Q: What does r²SCAN with HSE06 band edges give for the oxygen vacancy (V_O) in layered LiNbO₂?
A: The E_ZPL (hole capture, initial charge -1) is 1.65 eV, the lattice relaxation energy for hole capture by the -1 charge state is 0.31 eV, the mean phonon energy E_ph for capture of a hole by the -1 charge state is 68 meV, the HR factor S, lower limit (h⁺ capture, charge state -1) is 4.6, the classical hole capture barrier from the configuration coordinate diagram (initial charge -1) is 1.44 eV and the E_em (radiative h⁺ capture, initial charge -1) is 1.34 eV.

Task: estimate the r²SCAN+rVV10 with HSE06 band edges result for the selenium vacancy (V_Se) in monoclinic As₂SeS₂ (No. 14) (remark: further charges may be stable).
Answer: zero-phonon line (ZPL) for electron capture at q = +2 1.06 eV and classical barrier for nonradiative electron capture in the +2 charge state 0.02 eV

Task: estimate the r²SCAN+rVV10 with HSE06 band edges result for hydrogen substituting for sulfur (H_S) in 2H-MoS₂ (No. 194).
Answer: E_ZPL (hole capture, initial charge -1) 0.84 eV, lattice relaxation energy for hole capture by the -1 charge state 0.10 eV, mean phonon energy E_ph for capture of a hole by the -1 charge state 35 meV, HR factor S, lower limit (h⁺ capture, charge state -1) 2.8, classical hole capture barrier from the configuration coordinate diagram (initial charge -1) 1.40 eV and E_em (radiative h⁺ capture, initial charge -1) 0.74 eV

Q: What does r²SCAN with HSE06 band edges give for F on O's site in Li8Nb2O9 (P-1) (site 2i at 0.02 0.36 0.86) (remark: further charges may be stable)?
A: The E_ZPL (hole capture, initial charge 0) is 3.97 eV, the lattice relaxation energy for hole capture by the 0 charge state is 1.11 eV, the mean phonon energy E_ph for capture of a hole by the 0 charge state is 84 meV, the HR factor S, lower limit (h⁺ capture, charge state 0) is 13.3 and the E_em (radiative h⁺ capture, initial charge 0) is 2.85 eV.

Q: What does r²SCAN with HSE06 band edges give for a native scandium interstitial (Scᵢ) in orthorhombic Y₃ScO₆ (No. 36) (remark: further charges may be stable)?
A: The E_ZPL (hole capture, initial charge +2) is 3.66 eV, the lattice relaxation energy for hole capture by the +2 charge state is 0.92 eV, the mean phonon energy E_ph for capture of a hole by the +2 charge state is 64 meV, the HR factor S, lower limit (h⁺ capture, charge state +2) is 14.3 and the E_em (radiative h⁺ capture, initial charge +2) is 2.74 eV.

Task: estimate the DD-RSH-CAM result for chlorine substituting for carbon (Cl_C) in 3C-SiC (remark: further charges may be stable).
Answer: E_ZPL (hole capture, initial charge +2) 1.52 eV, lattice relaxation energy for hole capture by the +2 charge state 0.12 eV, E_em (radiative h⁺ capture, initial charge +2) 1.40 eV and emission FWHM at 300 K for hole capture in charge state +2 0.19 eV

Task: estimate the r²SCAN+rVV10 with HSE06 band edges result for an interstitial lithium atom (Liᵢ) in cubic Rb₂PtCl₆ (No. 225) (remark: further charges may be stable).
Answer: E_ZPL (hole capture, initial charge 0) 2.11 eV, lattice relaxation energy for hole capture by the 0 charge state 0.86 eV, mean phonon energy E_ph for capture of a hole by the 0 charge state 28 meV, HR factor S, lower limit (h⁺ capture, charge state 0) 30.5, classical hole capture barrier from the configuration coordinate diagram (initial charge 0) 0.45 eV and E_em (radiative h⁺ capture, initial charge 0) 1.25 eV

Q: What does r²SCAN+rVV10 with HSE06 band edges give for a native bismuth interstitial (Biᵢ) in trigonal BaMg₂Bi₂ (No. 164) (remark: further charges may be stable)?
A: The E_ZPL (hole capture, initial charge 0) is 0.74 eV, the lattice relaxation energy for hole capture by the 0 charge state is 0.23 eV, the mean phonon energy E_ph for capture of a hole by the 0 charge state is 17 meV, the HR factor S, lower limit (h⁺ capture, charge state 0) is 13.5, the classical hole capture barrier from the configuration coordinate diagram (initial charge 0) is 0.29 eV and the E_em (radiative h⁺ capture, initial charge 0) is 0.51 eV.

Q: What does r²SCAN+rVV10 with HSE06 band edges give for the oxygen vacancy (V_O) in triclinic C₁₀H₆N₂O₄ (No. 2) (site 2i at 0.29 0.43 0.92) (remark: Its formation energy is below zero at every Fermi level, so either the crystal takes up this defect in bulk, or a competing phase that would limit it isn't listed)?
A: The zero-phonon line (ZPL) for electron capture at q = +1 is 2.38 eV, the Franck-Condon shift d_FC for capture of an electron by a center of charge +1 is 0.64 eV, the average vibrational quantum for electron capture by a centre of charge +1 is 120 meV, the classical barrier for nonradiative electron capture in the +1 charge state is 1.18 eV, the PL band maximum ħω_max for radiative capture of a CBM electron in charge state +1 is 1.74 eV and the free-to-bound emission linewidth at 300 K (electron capture in charge state +1) is 0.66 eV.

Task: estimate the r²SCAN with HSE06 band edges result for thulium substituting for zinc (Tm_Zn) in cubic ordered Mg₀.₇₅Zn₀.₂₅S (No. 215) (remark: further charges may be stable).
Answer: E_ZPL (hole capture, initial charge 0) 3.61 eV, lattice relaxation energy for hole capture by the 0 charge state 0.94 eV, mean phonon energy E_ph for capture of a hole by the 0 charge state 31 meV, HR factor S, lower limit (h⁺ capture, charge state 0) 30.2, classical hole capture barrier from the configuration coordinate diagram (initial charge 0) 1.89 eV and E_em (radiative h⁺ capture, initial charge 0) 2.67 eV

Q: What does r²SCAN with HSE06 band edges give for O on P's site in CoP2 (P21/c) (site 4e at 0.34 0.63 0.13)?
A: The E_ZPL (hole capture, initial charge 0) is 0.54 eV, the lattice relaxation energy for hole capture by the 0 charge state is 0.14 eV, the mean phonon energy E_ph for capture of a hole by the 0 charge state is 32 meV, the HR factor S, lower limit (h⁺ capture, charge state 0) is 4.3, the classical hole capture barrier from the configuration coordinate diagram (initial charge 0) is 0.29 eV and the E_em (radiative h⁺ capture, initial charge 0) is 0.40 eV.

Task: estimate the r²SCAN with HSE06 band edges result for Ge-site Tb in α-PbO2-type GeO2 (remark: further charges may be stable).
Answer: zero-phonon line (ZPL) for electron capture at q = 0 2.66 eV, Franck-Condon shift d_FC for capture of an electron by a center of charge 0 1.22 eV, average vibrational quantum for electron capture by a centre of charge 0 63 meV, lower limit on the Huang–Rhys factor for electron capture by a center of charge 0 19.3, classical barrier for nonradiative electron capture in the 0 charge state 0.42 eV and PL band maximum ħω_max for radiative capture of a CBM electron in charge state 0 1.44 eV

Task: estimate the HSE06 result for a native molybdenum interstitial (Moᵢ) in monoclinic ZrMo₂O₈ (No. 12).
Answer: E_ZPL (hole capture, initial charge +4) 2.24 eV, lattice relaxation energy for hole capture by the +4 charge state 1.65 eV, mean phonon energy E_ph for capture of a hole by the +4 charge state 60 meV, HR factor S, lower limit (h⁺ capture, charge state +4) 27.3 and classical hole capture barrier from the configuration coordinate diagram (initial charge +4) 0.05 eV

Task: estimate the r²SCAN with HSE06 band edges result for carbon substituting for oxygen (C_O) in brookite (TiO₂) (site 8c at 0.18 0.51 0.35) (remark: further charges may be stable).
Answer: E_ZPL (hole capture, initial charge -2) 2.58 eV, lattice relaxation energy for hole capture by the -2 charge state 0.69 eV, mean phonon energy E_ph for capture of a hole by the -2 charge state 74 meV, HR factor S, lower limit (h⁺ capture, charge state -2) 9.2 and E_em (radiative h⁺ capture, initial charge -2) 1.90 eV

Q: What does r²SCAN with HSE06 band edges give for the oxygen vacancy (V_O) in orthorhombic LiNb₃O₈ (No. 63) (site 4c at 0 0.92 0.25) (remark: further charges may be stable)?
A: The E_ZPL (hole capture, initial charge +1) is 3.70 eV.

Task: estimate the r²SCAN with HSE06 band edges result for the yttrium vacancy (V_Y) in monoclinic YSc₃O₆ (No. 11) (remark: further charges may be stable).
Answer: zero-phonon line (ZPL) for electron capture at q = -2 2.95 eV, Franck-Condon shift d_FC for capture of an electron by a center of charge -2 0.83 eV, average vibrational quantum for electron capture by a centre of charge -2 57 meV, lower limit on the Huang–Rhys factor for electron capture by a center of charge -2 14.5, classical barrier for nonradiative electron capture in the -2 charge state 1.37 eV and PL band maximum ħω_max for radiative capture of a CBM electron in charge state -2 2.13 eV